Ti6IrPt (space group Pm-3); r2SCAN; volume: 16 Å³ per atom
LaInSe2 (space group #38); PBEsol; volume: 25 Å³ per atom